First-principles data

Crystal & Symmetry & System & Theory & Result \\
\hline
trigonal GaSnTaS5 & P-3 & - & r²SCAN+rVV10 & crystal density 5.09 g/cm^3; formation energy ΔEcp relative to the most competing phases 55 meV atom⁻¹; crystal binding energy relative to isolated atoms 4.60 eV/atom; total DOS at the Fermi energy 0.19 per eV per atom \\
Ta3SiBi2 & P1 & no spin & r²SCAN+rVV10 & crystal density 11.84 g/cm^3; crystal binding energy relative to isolated atoms 6.05 eV/atom; total DOS at the Fermi energy 0.481 per eV per atom \\
MgMnB2O5 & P-1 & - & r2SCAN & crystal density 3.37 g/cm^3; formation energy ΔEcp relative to the most competing phases 0 meV atom⁻¹; crystal binding energy relative to isolated atoms 6.09 eV/atom \\
tetragonal ZrAsTe & P4/nmm & spin polarization neglected & r²SCAN+rVV10 & crystal density 6.78 g/cm^3; crystal binding energy relative to isolated atoms 4.84 eV/atom; total DOS at the Fermi energy 0.26 per eV per atom \\